Computed values

Compound	Symmetry	Method	Result
wurtzite mercuric selenide	-	PET-MAD-S 1.6+D3(BJ) (machine-learned potential)	unit-cell volume (4 atoms) 117.2 Å³; volume per atom 29.29 Å³
SrZnGa2	#63	GGA-PBEsol	cell volume (16 atoms) 329.1 Å³
L12 AgAu3	#221	GGA-PBEsol	cell volume V 67.49 Å³; number of atoms in the cell 4
ScPb2TaS6	#225	GGA-PBEsol	unit cell volume (40 atoms) 907.0 Å³
ordered CaAl0.5Ga0.5N	#51	PET-MAD-S 1.6 (machine-learned potential)	volume of the conventional unit cell 191.3 Å³; number of atoms in the cell 12; volume per atom 15.94 Å³
ZrSi2N4	I-42d	PET-OMat-S (machine-learned potential)	conventional cell volume 300.3 Å³; number of atoms in the cell 28
C3H6S	#14	r2SCAN+D4	volume of the conventional unit cell 402.0 Å³; number of atoms in the cell 40; volume per atom 10.05 Å³
FeZn13	C2/m	GGA-PBEsol	unit cell volume (Z = 2) 385.3 Å³
Cd2SeTe	#156	bond-order (force field)	unit cell volume 122.7 Å³; number of formula units Z 1; volume per atom 30.67 Å³
half-Heusler ErPtBi	-	r²SCAN	conventional cell volume (Z = 4) 294.4 Å³
ordered Ga2Sb0.5P2As0.5	#160	PET-MAD-S 1.6 (machine-learned potential)	unit cell volume (hexagonal axes, 30 atoms) 678.1 Å³
Hf6HgBiPb	#174	PET-OMAD-S (machine-learned potential)	volume of the conventional unit cell (Z = 1) 197.4 Å³